First-principles data

compound  space group  case  theory  remark  result
Ca6Y2O9  P-3m1  -  diffusion Monte Carlo on cohesion (with LDA's fixed nodes)  -  DMC cohesive energy 5.96 eV per atom
scandium hafnium rhodium boride (Sc2HfRh5B2)  P4/mbm, no. 127  -  r2SCAN  -  number of 2p electrons per boron atom in filled states 2.5; centroid of the occupied B 2p PDOS (E_F = 0) -4.54 eV
As2CaO8Rb3  C2/m, no. 12  -  HSE06  -  maximum absolute local magnetic moment on O (atomic-sphere integration) 0.40 μB
Fm-3m ZrN(100) on P21/m HfTe3(001)  -  -  r²SCAN+rVV10  -  work of separation W_sep 1.38 J/m2; smallest cross-interface atomic separation 3.09 Å; Φ(ZrN) − Φ(HfTe3) -2.94 eV
Cs2KTl2Br7  I4/mmm  -  r²SCAN+rVV10  -  ΔE_f -1.34 eV per atom
manganese platinum sulfide (Mn3PtS8)  R-3m, no. 166  600 K  r²SCAN+rVV10  -  phonon thermal conductivity 11 W m-1 K-1; lattice contribution to thermal conductivity in the isotopically pure limit 11 W m-1 K-1; polycrystalline lattice thermal conductivity (100 nm grain size) 6.8 W m-1 K-1; thermal diffusivity α (lattice only) 5.3 mm²/s; isochoric heat capacity per unit volume 2.12 MJ/(m³ K); heat-capacity-weighted anharmonic linewidth (% of frequency) 0.86
copper magnesium platinum oxide (CuMgPt2O6)  Cmmm, no. 65  -  r²SCAN+U  -  density 8.79 g cm⁻³; decomposition energy (negative if stable) -22 meV/atom
Ag2In2SeS3  Pm  -  HISS  -  volume per atom 25.8 Å³ per atom
cesium gold titanium selenide (CsAuTiSe3)  C2/m, no. 12  -  r²SCAN+rVV10  -  calculated energy gap 0.64 eV
Bi2MgF12  P-1  electrons  r²SCAN+SOC  -  Seebeck coefficient at 300 K and a carrier concentration of 1e+18 cm⁻³ -488 μV/K; Seebeck coefficient at 300 K and a carrier concentration of 1e+19 cm⁻³ -292 μV/K; Seebeck coefficient at 300 K and a carrier concentration of 1e+20 cm⁻³ -120 μV/K; Seebeck coefficient at 300 K and a carrier concentration of 1e+21 cm⁻³ -29 μV/K
BaPd2Bi2 intermetallic  I4/mmm, no. 139  -  r²SCAN+rVV10  -  modulus of the palladium nuclear quadrupole coupling e²Qq/h 14.0 MHz; highest ν_NQR(Pd) 4.19 MHz; V_zz(Bi) 44.3 ×10²¹ V/m²; (V_xx − V_yy)/V_zz at the Bi site 0.00; modulus of the bismuth nuclear quadrupole coupling e²Qq/h 452 MHz; highest ν_NQR(Bi) 75.3 MHz
C11H20AuClN2  C2/c, no. 15  -  r²SCAN+rVV10  -  ΔE(VB1–VB2) 0.00 eV
CuAu6Ga  I4/mmm  -  r2SCAN  -  11 component of the elastic stiffness tensor in Voigt notation 171 GPa; 12 component of the elastic stiffness tensor in Voigt notation 137 GPa; 13 component of the elastic stiffness tensor in Voigt notation 139 GPa; 33 component of the elastic stiffness tensor in Voigt notation 157 GPa; 44 component of the elastic stiffness tensor in Voigt notation 31.8 GPa; 66 component of the elastic stiffness tensor in Voigt notation 24.3 GPa
scandium gold silicide (ScAu2Si)  Cmcm, no. 63  -  r2SCAN  -  Re(ε) at 633 nm 7.0; ε_2 at 633 nm 24
BiSiTe3  R-3, no. 148  -  r²SCAN+rVV10  -  number of 5p electrons per tellurium atom in filled states 4.3; VBM-referenced center of mass of the occupied Te 5p partial DOS -2.53 eV
ammonium tetrafluorogallate  I4/mcm, no. 140  -  r²SCAN+rVV10  -  number of 2p electrons per nitrogen atom in filled states 4.2; VBM-referenced center of mass of the occupied N 2p partial DOS -5.75 eV; number of 1s electrons per hydrogen atom in filled states 0.4; VBM-referenced center of mass of the occupied H 1s partial DOS -5.77 eV; number of 4s electrons per gallium atom in filled states 0.4; VBM-referenced center of mass of the occupied Ga 4s partial DOS -5.08 eV
CaPbMo2O8  I-4  -  HSE06  doubtful: it includes the strain energy of another functional's geometry  mixing enthalpy with respect to I41/a PbMoO4 and I41/a CaMoO4 10.41 meV/atom
hafnium nickel arsenide (Hf6NiAs2)  P-62m, no. 189  -  r2SCAN  -  orbital-resolved DOS at E_F for Hf 5d (eV⁻¹ per Hf atom) 0.70; orbital-resolved DOS at E_F for Ni 3d (eV⁻¹ per Ni atom) 0.40; orbital-resolved DOS at E_F for As 4s (eV⁻¹ per As atom) 0.008; orbital-resolved DOS at E_F for As 4p (eV⁻¹ per As atom) 0.065
CaTiPt2In intermetallic  I-4m2, no. 119  -  PBEsol  -  lowest zone-centre optic mode frequency (negative when imaginary) 71.93 cm⁻¹
Ba3HfSe5  P-62m  -  r2SCAN  -  volume per atom 31.0 Å³ per atom
ScHfIrAu intermetallic  P4mm, no. 99  -  r2SCAN  -  electronic DOS at the Fermi energy 0.73 per eV per atom
lead sulfide (PbS3)  P2_1/m, no. 11  p-type conduction  HSE06+SOC  -  maximum power factor per unit relaxation time (PF/τ) at 300 K 4.0 ×10¹⁰ W/(m K² s); maximum power factor per unit relaxation time (PF/τ) at 600 K 11 ×10¹⁰ W/(m K² s); maximum power factor per unit relaxation time (PF/τ) at 900 K 20 ×10¹⁰ W/(m K² s)
a-Si33.33O66.67 (at.%)  -  point defect Cr_Si, average over sites, Fermi level at the valence band maximum, μ_Cr from bcc Cr and μ_Si from elemental Si  r2SCAN  the same calculation in HSE06 failed its lab check; a learned potential made the glass  E_f (q = +2) 3.24 eV; E_f (q = +1) 2.56 eV; E_f (q = 0) 3.68 eV; E_f (q = -1) 7.49 eV; E_f (q = -2) 13.93 eV
InTaS4  P63/mmc  -  r²SCAN+rVV10  -  ΔE_f -0.69 eV per atom